Calculated properties

MgSiN₂ [R3m, #160]
functional: r2SCAN
formation energy per atom: -0.99 eV per atom

Hg₃PI₃ [Pm, #6]
functional: PBEsol
formation energy per atom: -0.32 eV per atom

Ti3Cr9Si4 [Pm]
functional: r2SCAN
formation energy per atom: -0.23 eV per atom

MnMgCd₆S₄Se₄ [P2/m, #10]
functional: PBEsol
formation energy per atom: -0.57 eV per atom

Co₂₁La₅B₃ [Cm, #8]
functional: r2SCAN
formation energy per atom: -0.01 eV per atom

C4H18B10N2 [C2/c]
functional: r2SCAN+rVV10
formation energy per atom: -0.08 eV per atom

Ni₂Al₂O₉As₂ [P2₁/m, #11]
functional: r2SCAN+U
formation energy per atom: -1.98 eV per atom

Zr₃HfP₄ [P3̄m1, #164]
functional: vdW-DF
remark: doubtful: it includes the strain energy of another functional's geometry
formation energy per atom: -1.37 eV per atom